Simulation summary

formula & symmetry & case & functional & result \\
\hline
Sr$_{3}$Pt$_{8}$Sn & R3m & - & DFT-r2SCAN & Sr-4d N(E$_{F}$) per eV per Sr atom 0.24; Pt-5d N(E$_{F}$) per eV per Pt atom 0.47; Sn-5s N(E$_{F}$) per eV per Sn atom 0.026; Sn-5p N(E$_{F}$) per eV per Sn atom 0.76 \\
Mg$_{2}$SnF$_{6}$ & P$\bar{3}$1m & hole transport & HSE06 with spin–orbit coupling & thermopower at 300 K for a doping level of 1e+18 cm⁻³ 589 uV/K; thermopower at 300 K for a doping level of 1e+19 cm⁻³ 392 uV/K; thermopower at 300 K for a doping level of 1e+20 cm⁻³ 204 uV/K; thermopower at 300 K for a doping level of 1e+21 cm⁻³ 80 uV/K \\